Simulation summary

Rb5Tl3O (space group Cmcm, #63) was studied in DFT (r2SCAN), where its mean Bader charge (Rb) equals 0.71 e, its mean Bader charge (Tl) equals -0.67 e and its mean Bader charge (O) equals -1.51 e.
CaFe4As3 (space group Pnma, #62) was studied in DFT (r2SCAN), where its mean Bader charge (Ca) equals 1.42 e, its mean Bader charge (Fe) equals 0.42 e and its mean Bader charge (As) equals -1.03 e.
Within r2SCAN+rVV10, Hg3Tl6SeS2 (space group C2/m, #12) is found to have a mean Bader charge (Hg) of -0.10 e, a mean Bader charge (Tl) of 0.50 e, a mean Bader charge (Se) of -0.82 e and a mean Bader charge (S) of -0.93 e.
Within DFT (r2SCAN), SrPtGeSi (space group Cmcm, #63) is found to have a mean Bader charge (Sr) of 1.39 e, a mean Bader charge (Pt) of -1.74 e, a mean Bader charge (Ge) of -0.55 e and a mean Bader charge (Si) of 0.90 e.
Within DFT (r2SCAN), RbBrO3 (space group R3m, #160) is found to have a mean Bader charge (Rb) of 0.89 e, a mean Bader charge (Br) of 2.11 e and a mean Bader charge (O) of -1.00 e.
CsTl2In3I6 (space group C2/m, #12) was studied in r2SCAN+rVV10, where its mean Bader charge (Cs) equals 0.80 e, its mean Bader charge (Tl) equals 0.59 e, its mean Bader charge (In) equals 0.61 e and its mean Bader charge (I) equals -0.63 e.
Ni7Rh (space group Fm-3m, #225) was studied in DFT (r2SCAN), where its mean Bader charge (Ni) equals 0.05 e and its mean Bader charge (Rh) equals -0.37 e.
Ba2TaO3N (space group Immm) was studied in DFT (r2SCAN), where its mean Bader charge (Ba) equals 1.51 e, its mean Bader charge (Ta) equals 2.82 e, its mean Bader charge (O) equals -1.39 e and its mean Bader charge (N) equals -1.69 e.
Within DFT (r2SCAN), MoNiRu (space group P2_1/m, #11) is found to have a mean Bader charge (Mo) of 0.65 e, a mean Bader charge (Ni) of -0.23 e and a mean Bader charge (Ru) of -0.42 e.
Within r2SCAN+rVV10, BaSrAu2Bi2 (space group P-3m1, #164) is found to have a mean Bader charge (Ba) of 1.33 e, a mean Bader charge (Sr) of 1.46 e, a mean Bader charge (Au) of -0.86 e and a mean Bader charge (Bi) of -0.53 e.
Y2MnO4(AsO4) (space group I-4m2) was studied in r2SCAN+U, where its mean Bader charge (Y) equals 2.33 e, its mean Bader charge (Mn) equals 2.00 e, its mean Bader charge (As) equals 2.85 e and its mean Bader charge (O) equals -1.19 e.
Within r2SCAN+rVV10, Rb2PtI2Cl4 (space group I4/mmm) is found to have a mean Bader charge (Rb) of 0.87 e, a mean Bader charge (Pt) of 0.75 e, a mean Bader charge (I) of -0.23 e and a mean Bader charge (Cl) of -0.51 e.
Within DFT (r2SCAN), Hf4PdGa3 (space group Pmm2, #25) is found to have a mean Bader charge (Hf) of 1.46 e, a mean Bader charge (Pd) of -1.85 e and a mean Bader charge (Ga) of -1.32 e.
Ca3ScZr2As6 (space group C2/m) was studied in DFT (r2SCAN), where its mean Bader charge (Ca) equals 1.42 e, its mean Bader charge (Sc) equals 1.68 e, its mean Bader charge (Zr) equals 1.84 e and its mean Bader charge (As) equals -1.60 e.
RbTlCl2 (space group P4/mmm, #123) was studied in r2SCAN+rVV10, where its mean Bader charge (Rb) equals 0.84 e, its mean Bader charge (Tl) equals 0.72 e and its mean Bader charge (Cl) equals -0.78 e.
Within r2SCAN+rVV10, K3SbSe4 (space group R3c, #161) is found to have a mean Bader charge (K) of 0.81 e, a mean Bader charge (Sb) of 1.18 e and a mean Bader charge (Se) of -0.90 e.